First-principles data

Mg<sub>3</sub>MoN<sub>4</sub> (Pmn2<sub>1</sub>), Li<sub>Mg</sub> defect, site 2a at 0 0.16 0 by r2SCAN with HSE06 band edges (remark: further charges may be stable) -> zero phonon line (electron capture at charge 0) 3.45 eV, relaxation energy (electron capture at charge 0) 0.53 eV, mean phonon energy (electron capture at charge 0) 66 meV, lower bound on the Huang Rhys factor (electron capture at charge 0) 8.1, classical barrier to nonradiative capture (electron capture at charge 0) 3.98 eV, emission peak if radiative (electron capture at charge 0) 2.91 eV